Simulation summary

Hg1 Se2 Te3 Zn4 [R3m, no. 160] (uniaxially strained by +2.4% along [11-20]) was studied in PET-OMat-S+D3(BJ) (machine-learned potential), where its lowest optical phonon at the zone centre (negative if imaginary) equals 17.11 cm⁻¹.
Na3As [P63cm] was studied in r²SCAN shifted to the HSE06 gap, where its refractive index at long wavelengths equals 2.75, its electronic permittivity equals 7.54, its refractive index at 589 nm equals 3.10, its birefringence at long wavelengths equals 0.026, its birefringence at 589 nm equals 0.182 and its onset of direct absorption at 1 per μm equals 0.79 eV.
Co1 Mo1 W1 [Fddd, no. 70] was studied in DFT (r2SCAN), where its states at Fermi level with spin-orbit coupling equals 0.69 per eV per atom.
Within r²SCAN+U, Ba1 Cl6 Na1 Np1 [P-31c, no. 163] is found to have an energy above hull of 69 meV/atom and a density of 3.46 g/cm³.
Br6 Ge1 Mg2 [P-31m, no. 162] was studied in r²SCAN+rVV10, where its elastic constant (C11) equals 58.4 GPa, its elastic constant (C12) equals 16.8 GPa, its elastic constant (C13) equals 8.1 GPa, its elastic constant (C33) equals 23.6 GPa, its elastic constant (C44) equals 5.7 GPa and its elastic constant (C15) equals 2.2 GPa.
Within r²SCAN+D3(BJ), Bi1 F4 Fr2 H2 Na1 [I4/mmm, no. 139] is found to have a mean electron mass of 0.67 electron masses.
Within r²SCAN + spin-orbit coupling, H8 Ir1 K1 Sr2 [P-3m1, no. 164] is found to have a r2SCAN gap with the coupling of 2.32 eV.
Within DFT (r2SCAN), Br1 Eu2 H3 [P-3m1, no. 164] (temp. 300 K) is found to have a lattice thermal conductivity of 2.8 W/(m K), an isotopically pure lattice thermal conductivity of 2.8 W/(m K), a lattice thermal conductivity in 100 nm grains of 2.4 W/(m K), a lattice thermal diffusivity of 1.7 mm²/s, an isochoric heat capacity of 1.61 MJ/(m³ K) and a heat capacity weighted anharmonic linewidth percent of frequency of 4.2.
Na4Cu(P3O9)2·4H2O [P-1, no. 2] was studied in r²SCAN+U, where its energy above hull equals 24 meV/atom and its density equals 2.62 g/cm³.
Ga1 Pd1 Pt1 Zn1 [P4mm, no. 99] (lattice fixed to that of PtPdAgGa) was studied in optB86b-vdW, where its density of states within about 0.2 eV of the Fermi level equals 0.340 states/eV per atom and its mean Fermi velocity equals 7.127 10⁵ m/s.
Within hybrid DFT (HSE06), a (010)-oriented surface of Ba1 Ir2 Si9 [C2/c, no. 15] (terminated by half a plane of Si over Ba, from the bulk band edges) is found to have a surface electron affinity of 4.1 eV.
Mg1 Ni1 O12 P3 Ti1 [R3c, no. 161] was studied in r²SCAN+U, where its density equals 3.24 g/cm³.
A complex of a fluorine-for-oxygen substitution and a hafnium-for-germanium substitution (F_{O}–Hf_{Ge}) in alpha-quartz GeO2 [P3121, no. 152] was studied in hybrid DFT (HSE06) (remark: F_O–Hf_Ge(-1) has rearranged away from the named sites), where its binding energy (positive if they attract) (F_O(-1) + Hf_Ge(0) → F_O–Hf_Ge(-1)) equals 0.46 eV.
Within DFT (r2SCAN), Co2 Si1 [Pbcm, no. 57] is found to have a largest spin moment within a sphere of 1.33 μB and a best other order less best altermagnet of -76 meV per magnetic atom.
Ir1 Li1 Si1 Zr1 [F-43m, no. 216] was studied in MACE-MPA-0 (machine-learned potential) (remark: without LO-TO splitting), where its top optical phonon equals 463 cm⁻¹.
Within DFT (r2SCAN), Al2 O5 S2 Th2 [I4/mmm, no. 139] is found to have a density of 6.46 g/cm³, an energy above competing phases of 203 meV/atom and a cohesive energy of 6.69 eV/atom.